Simulation summary

Fm-3m Al(100) on I41/a BaMoO4(001) by r²SCAN+rVV10 (remark: this method failed a lab check: work of separation) => work of separation (WoS) 0.707 J/m^2
I4mm Pb2ZrTiO6(110) [perovskite (100)] on P-4m2 InGaP2(100) [zincblende (110)], fit 3 by r²SCAN+rVV10 => work of separation (WoS) 0.899 J/m^2, minimum atom–atom distance between film and substrate 2.14 Å, interfacial dipole -1.53 eV